Simulation summary

r2SCAN+rVV10 run on Ba3In2Sb4 [C2/m] finished: hull distance = 36 meV per atom, atomisation energy per atom = 3.48 eV per atom, D(E_F) = 0.11 per eV per atom, Sommerfeld constant without mass enhancement = 2.34 mJ/(mol K²), crystallographic density D_x = 5.73 g cm⁻³, energy of formation including the spin-orbit interaction = -0.912 eV per atom
r2SCAN+rVV10 run on TlCuSbSe3 [P21/m] finished: hull distance = 28 meV per atom, atomisation energy per atom = 3.19 eV per atom, D(E_F) = 0.40 per eV per atom, Sommerfeld constant without mass enhancement = 5.64 mJ/(mol K²), crystallographic density D_x = 6.75 g cm⁻³, energy of formation including the spin-orbit interaction = -0.269 eV per atom
r2SCAN+rVV10 run on AlCu2Te4Zn [I-42m] finished: hull distance = 14 meV per atom, atomisation energy per atom = 3.30 eV per atom, D(E_F) = 0.51 per eV per atom, Sommerfeld constant without mass enhancement = 9.60 mJ/(mol K²), crystallographic density D_x = 5.68 g cm⁻³, energy of formation including the spin-orbit interaction = -0.330 eV per atom
r²SCAN run on Fe4V15W [P4/mmm] finished: hull distance = 25 meV per atom, atomisation energy per atom = 4.89 eV per atom, D(E_F) = 0.91 per eV per atom, Sommerfeld constant without mass enhancement = 43.0 mJ/(mol K²), crystallographic density D_x = 7.52 g cm⁻³, energy of formation including the spin-orbit interaction = -0.052 eV per atom
r²SCAN run on Ba2PdAu4Ga3 [P-4m2] finished: hull distance = 96 meV per atom, atomisation energy per atom = 3.63 eV per atom, D(E_F) = 0.43 per eV per atom, Sommerfeld constant without mass enhancement = 10.2 mJ/(mol K²), crystallographic density D_x = 10.05 g cm⁻³, energy of formation including the spin-orbit interaction = -0.602 eV per atom
r²SCAN run on Pt3Sb [I4/mmm] finished: hull distance = 79 meV per atom, atomisation energy per atom = 5.08 eV per atom, D(E_F) = 0.13 per eV per atom, Sommerfeld constant without mass enhancement = 1.28 mJ/(mol K²), crystallographic density D_x = 17.46 g cm⁻³, energy of formation including the spin-orbit interaction = -0.133 eV per atom
r²SCAN run on Gd2Zn17 [R-3m] finished: hull distance = 0.0 meV per atom, atomisation energy per atom = 2.02 eV per atom, D(E_F) = 0.21 per eV per atom, Sommerfeld constant without mass enhancement = 9.5 mJ/(mol K²), crystallographic density D_x = 8.01 g cm⁻³
r²SCAN run on Pd4Ti2Zn3 [C2/m] finished: hull distance = 21 meV per atom, atomisation energy per atom = 3.92 eV per atom, D(E_F) = 0.44 per eV per atom, Sommerfeld constant without mass enhancement = 9.45 mJ/(mol K²), crystallographic density D_x = 9.12 g cm⁻³
r²SCAN run on Ag2O4P [Fddd] finished: hull distance = 0.0 meV per atom, atomisation energy per atom = 4.26 eV per atom, D(E_F) = 0.26 per eV per atom, Sommerfeld constant without mass enhancement = 4.27 mJ/(mol K²), crystallographic density D_x = 5.75 g cm⁻³
r2SCAN+rVV10 run on InSnTe2 [R-3m] finished: hull distance = 40 meV per atom, atomisation energy per atom = 3.10 eV per atom, D(E_F) = 0.43 per eV per atom, Sommerfeld constant without mass enhancement = 4.08 mJ/(mol K²), crystallographic density D_x = 6.62 g cm⁻³, energy of formation including the spin-orbit interaction = -0.312 eV per atom
r²SCAN run on GdNi2As2 [I4/mmm] finished: hull distance = 44 meV per atom, atomisation energy per atom = 4.64 eV per atom, D(E_F) = 0.34 per eV per atom, Sommerfeld constant without mass enhancement = 4.05 mJ/(mol K²), crystallographic density D_x = 8.77 g cm⁻³
r²SCAN run on RhZn2 [Cmcm] finished: hull distance = 0.0 meV per atom, atomisation energy per atom = 3.22 eV per atom, D(E_F) = 0.21 per eV per atom, Sommerfeld constant without mass enhancement = 1.50 mJ/(mol K²), crystallographic density D_x = 9.63 g cm⁻³